We ran HSE06 + SOC on mobile holes (h⁺) in CuIn<sub>3</sub>P<sub>2</sub>S<sub>2</sub> [#115] and found that its S (300 K, doping 1e+18 cm⁻³) is 577 μV K⁻¹, its S (300 K, doping 1e+19 cm⁻³) is 382 μV K⁻¹, its S (300 K, doping 1e+20 cm⁻³) is 210 μV K⁻¹ and its S (300 K, doping 1e+21 cm⁻³) is 58 μV K⁻¹. We ran HSE06 + SOC on mobile holes (h⁺) in ZrGeF<sub>6</sub> [#13] and found that its S (300 K, doping 1e+18 cm⁻³) is 628 μV K⁻¹, its S (300 K, doping 1e+19 cm⁻³) is 431 μV K⁻¹, its S (300 K, doping 1e+20 cm⁻³) is 245 μV K⁻¹ and its S (300 K, doping 1e+21 cm⁻³) is 108 μV K⁻¹. We ran r2SCAN + SOC on electrons in LiBr·H2O [Cmcm] and found that its S (300 K, doping 1e+18 cm⁻³) is -375 μV K⁻¹, its S (300 K, doping 1e+19 cm⁻³) is -187 μV K⁻¹ and its S (300 K, doping 1e+20 cm⁻³) is -56 μV K⁻¹. We ran HSE06 + SOC on holes in rock-salt LaSb [Fm-3m] and found that its S (300 K, doping 1e+18 cm⁻³) is -11 μV K⁻¹, its S (300 K, doping 1e+19 cm⁻³) is -11 μV K⁻¹, its S (300 K, doping 1e+20 cm⁻³) is -8 μV K⁻¹ and its S (300 K, doping 1e+21 cm⁻³) is 28 μV K⁻¹.